Computed values

| Compound | Symmetry | System | Theory | Result |
|---|---|---|---|---|
| Bi2 Ge1 Se4 | R3m, #160 | mobile electrons | HSE06 + SOC | absolute Seebeck coefficient S(T = 900 K) at doping level N = 1e+18 cm⁻³ 1 μV/K; absolute Seebeck coefficient S(T = 900 K) at doping level N = 1e+19 cm⁻³ -9 μV/K; absolute Seebeck coefficient S(T = 900 K) at doping level N = 1e+20 cm⁻³ -83 μV/K; absolute Seebeck coefficient S(T = 900 K) at doping level N = 1e+21 cm⁻³ -90 μV/K |
| Bi2 Se2 Te1 | R3m, #160 | positive charge carriers (holes) | HSE06 + SOC | absolute Seebeck coefficient S(T = 900 K) at doping level N = 1e+20 cm⁻³ 226 μV/K; absolute Seebeck coefficient S(T = 900 K) at doping level N = 1e+21 cm⁻³ 120 μV/K |